First-principles data

LaNiSb [#216] by r²SCAN -> cell volume 287.9 Å³, number of atoms in the cell 12
MoB4 [#71] by N12 -> cell volume V (Z = 2) 84.39 Å³
Zr2ON2 [#45] by r²SCAN -> volume of the conventional unit cell 1044 Å³, number of atoms in the cell 80
ZrSSe [#156] by PBE+D3(BJ) -> volume of the conventional unit cell 68.84 Å³, number of atoms in the cell 3
CaFe4As2 [#65] by r²SCAN -> unit cell volume (14 atoms) 233.8 Å³, volume per atom 16.70 Å³
MgSnZnO3 [#156] by GGA-PBEsol -> unit cell volume 170.3 Å³, number of formula units Z 2
Cs2PbSnCl6 [#123] by MACE-MPA-0 (machine-learned potential) -> unit-cell volume (10 atoms) 369.0 Å³
WRh3 [#194] by r²SCAN -> conventional cell volume (8 atoms) 112.3 Å³
ZrTiN2 [C2/m] by GGA-PBE -> cell volume 175.5 Å³, number of formula units Z 4
monoclinic SmNbO4 by revPBE -> unit cell volume 328.8 Å³, number of formula units Z 4
MgPtPd2 [#123] by optPBE-vdW -> unit cell volume (4 atoms) 62.92 Å³
D022-MgAl3 [#139] by GGA-PBEsol -> cell volume V (8 atoms) 139.8 Å³
BaSrTi2O6 [P4/mmm] by rigid-ion Morse (force field) -> cell volume V 124.5 Å³, number of atoms in the cell 10, volume per atom 12.45 Å³
TaRe2MoP4 [#156] by GGA-PBEsol -> cell volume V (Z = 1) 114.7 Å³
YZrN2 [#123] by AM05 -> volume of the conventional unit cell (4 atoms) 51.73 Å³, volume per atom 12.93 Å³
Ba2Rh [Fm-3m] by PET-OMat-S (machine-learned potential) -> cell volume V 447.1 Å³, number of formula units Z 4
Cd4SSeTe2 [#12] by SevenNet-0 (machine-learned potential) -> unit cell volume (16 atoms) 410.1 Å³
SrIr3Ga2 [#191] by PET-OMat-S (machine-learned potential) -> cell volume (Z = 1) 108.6 Å³
HgMn6Te7 [#119] by r²SCAN -> volume of the conventional unit cell 919.6 Å³, number of formula units Z 2
Y3CuO5 [P21/m] by r²SCAN -> volume of the conventional unit cell 1067 Å³, number of formula units Z 8, volume per atom 14.82 Å³
Ni3In2 [#166] by PET-OMat-S (machine-learned potential) -> unit-cell volume (hexagonal axes) 464.7 Å³, number of formula units Z 6
YNiC2 [#129] by r²SCAN -> cell volume (8 atoms) 92.16 Å³, volume per atom 11.52 Å³
ZnBeF4 [#82] by r2SCAN+rVV10 -> unit cell volume (12 atoms) 169.9 Å³, volume per atom 14.16 Å³
Hf2Ni3 [#64] by HSE -> cell volume V 298.4 Å³, number of formula units Z 4, volume per atom 14.92 Å³